Calculated properties

[r2SCAN with spin–orbit coupling] Ag5(PO4)F2 (space group Amm2, #38) (remark: The undoped crystal's own electrons and holes change the coefficient by 10 μV/K or more up to 10¹⁸ per cm³ at 300 K, up to 10¹⁹ at 600 K and up to 10²⁰ at 900 K, and the second set's often at heavier doping and lower temperature too. Those values, of which some even have their sign reversed, hang on the gap, and on giving electrons and holes the same relaxation time. r2SCAN usually makes a gap too narrow. HSE06 gives these bands a gap of 1.47 eV): undoped electrical conductivity over relaxation time along the a axis at 300 K = 0.0049 ×10¹⁸ per Ω m s, undoped electrical conductivity over relaxation time along the a axis at 600 K = 0.40 ×10¹⁸ per Ω m s, undoped electrical conductivity over relaxation time along the a axis at 900 K = 2.0 ×10¹⁸ per Ω m s, intrinsic σ/τ along b at 300 K = 0.0020 ×10¹⁸ per Ω m s, intrinsic σ/τ along b at 600 K = 0.17 ×10¹⁸ per Ω m s, intrinsic σ/τ along b at 900 K = 0.88 ×10¹⁸ per Ω m s
[HSE06 with spin–orbit coupling] ordered Cd0.2Zn0.8Te0.8Se0.2 (space group Imm2, #44): undoped electrical conductivity over relaxation time along the a axis at 900 K = 5.6e-05 ×10¹⁸ per Ω m s, intrinsic σ/τ along b at 900 K = 5.2e-05 ×10¹⁸ per Ω m s, undoped conductivity σ along lattice vector c divided by scattering time τ at 900 K = 5.4e-05 ×10¹⁸ per Ω m s
[r2SCAN with spin–orbit coupling] Ba2Ca2P2S (space group I4/mmm, #139) (remark: The undoped crystal's own electrons and holes change the coefficient by 10 μV/K or more up to 10¹⁹ per cm³ at 900 K, and the second set's often at heavier doping and lower temperature too. Those values hang on the gap, and on giving electrons and holes the same relaxation time. r2SCAN usually makes a gap too narrow. HSE06 gives these bands a gap of 1.13 eV): undoped electrical conductivity over relaxation time at 600 K = 0.0034 ×10¹⁸ per Ω m s, undoped electrical conductivity over relaxation time at 900 K = 0.074 ×10¹⁸ per Ω m s
[HSE06 with spin–orbit coupling] ordered Zr0.75Ti0.25S2 (space group R-3m, #166): undoped electrical conductivity over relaxation time at 900 K = 0.0047 ×10¹⁸ per Ω m s